DFT results

[r2SCAN meta-GGA] MoFeSi (space group Pnma): ρ × λ = 25.4 10⁻¹⁶ Ω m², resistivity–mean free path product along the most favorable axis = 15.1 10⁻¹⁶ Ω m², resistivity times electron mean free path along the axis where the product is largest = 61.2 10⁻¹⁶ Ω m², transport spin polarization (negative if minority spins dominate) = 0.00 %